First-principles data

monoclinic vanadium nickel phosphide VNi<sub>4</sub>P<sub>16</sub> in No. 15, (001) surface, P termination above P and P by r2SCAN -> electron work function 5.0 eV
CrRh in P4/mmm, (110) surface, 9.2 Å film by r2SCAN -> electron work function 4.5 eV
orthorhombic zinc tin antimonide ZnSn<sub>3</sub>Sb<sub>2</sub> in No. 51, (001) surface by r²SCAN+rVV10 -> electron work function 4.7 eV
monoclinic Y<sub>3</sub>Te<sub>2</sub>S<sub>2</sub> in No. 12, (001) surface by r²SCAN+rVV10 -> electron work function 4.2 eV
Zr2SeTe3, Nb substituting for Zr (next to 6 Te) in a sheet, 1 in 12 by WC (remark: doubtful) -> electron work function 5.0 eV
Ca2LaCu6 in P6/mmm, (0001) surface, ending in Ca2La over 6 Cu by r2SCAN -> electron work function 2.8 eV
rhombohedral titanium iron nickel antimonide Ti<sub>2</sub>FeNiSb<sub>2</sub> in No. 160, (01-12) surface, 2 Sb termination above FeNi by r2SCAN -> electron work function 4.6 eV
monoclinic Ni<sub>4</sub>GeB in No. 11, (210) surface, non-spin-polarized by r2SCAN -> electron work function 5.0 eV
LaY5Sb6 in C2/m, (010) surface, ending in LaYSb2 over Y2Sb2 by r²SCAN+rVV10 -> electron work function 3.7 eV
cubic intermetallic Sc<sub>12</sub>Co<sub>6</sub>In in No. 204, (211) surface by r2SCAN -> electron work function 3.3 eV
hexagonal dysprosium copper germanide DyCuGe in No. 186, (0001) surface, a half-occupied layer of Dy termination above Ge by r2SCAN -> electron work function 2.2 eV
monoclinic gold gallium antimonide Au<sub>8</sub>Ga<sub>2</sub>Sb in No. 12, (110) surface, thickness t = 11.2 Å by HISS (remark: doubtful: the cells may differ in a second way, such as a distortion that only some of them made, so their differences needn't come from the stated change) -> electron work function 4.9 eV
Ti6In2N, (111) film, about 10 Å thick (on the ordered crystal's own axes), with Sc for the outermost In by r2SCAN (remark: doubtful) -> electron work function 3.9 eV
tetragonal sodium palladium silicide NaPd<sub>5</sub>Si<sub>2</sub> in No. 139, (101) surface by r2SCAN -> electron work function 3.6 eV
cubic scandium monotelluride in No. 225, (100) surface by r²SCAN+rVV10 -> electron work function 3.5 eV
tetragonal iron aluminum germanide Fe<sub>6</sub>AlGe in No. 123, (001) surface, FeGe termination above 2 Fe by r2SCAN -> electron work function 4.5 eV